First-principles data

Compound; Space group; Functional; Result
CsNiO2; Pbca; r2SCAN+U; "conventional cell volume 1128 Å³; number of atoms in the cell 64"
ScAs3Se4Te2; Cm, monoclinic; rev-vdW-DF2; "conventional cell volume (Z = 2) 512.1 Å³; volume per atom 25.61 Å³"